First-principles data

Q: What does DFT-PBEsol give for FeRhAu (space group P4/nmm, #129)?
A: The volume of the conventional unit cell (6 atoms) is 84.48 Å³.

Q: What does DFT-PBEsol give for Ba3Br2Cl4 (space group Amm2, #38)?
A: The conventional cell volume (18 atoms) is 544.2 Å³.